Calculated properties

compound & symmetry & theory & strongest infrared line [cm-1] & strongest infrared line's intensity [km/mol] & total infrared intensity [km/mol] & highest polar longitudinal frequency [cm-1] & expt. \\
\hline
cubic double perovskite Sr₂AlTaO₆ & - & r2SCAN & 278 & 5084 & 10469 & 778 & - \\
chalcopyrite GaAlAs2 & I-42d & r2SCAN & 355 & 523 & 1053 & 377 & - \\
Ge-III & - & r2SCAN & 137 & 7.63 & 14.0 & 274 & Ge (diamond, Fd-3m): zone-centre LO phonon 300 cm⁻¹ (degenerate with TO) \\
K3PtH5 & P4/mbm & r2SCAN & 1707 & 2267 & 7917 & 1779 & - \\
Sr₂CaO₃ & Fddd & r2SCAN & 217 & 1067 & 3920 & 507 & - \\
YP₃O₉ & Cc & r2SCAN & 1082 & 1503 & 11058 & 1327 & - \\
KTlBr4 & Pnna & r²SCAN+rVV10 and r²SCAN & 187 & 72.5 & 417 & 210 & - \\
cobaltkieserite (CoSO₄·H₂O) & - & r²SCAN+U and HSE06 & 3358 & 2369 & 7806 & 3432 & - \\